Computed values

DFT (r2SCAN) predicts that Al2 Pd3 (P6₃/mmc) has an E_hull of 159 meV atom⁻¹, an atomisation energy per atom of 4.60 eV atom⁻¹, a DOS at EF of 0.23 per eV per atom, a band-structure Sommerfeld coefficient γ_band of 2.70 mJ/(mol K²) and a density of 7.66 g/cm^3. DFT (r2SCAN) gives Mo2 Pt1 Ti3 (P4/mmm) an E_hull of 81 meV atom⁻¹, an atomisation energy per atom of 5.60 eV atom⁻¹, a DOS at EF of 0.94 per eV per atom, a band-structure Sommerfeld coefficient γ_band of 13.26 mJ/(mol K²), a density of 9.39 g/cm^3 and a formation energy with SOC of -0.429 eV atom⁻¹.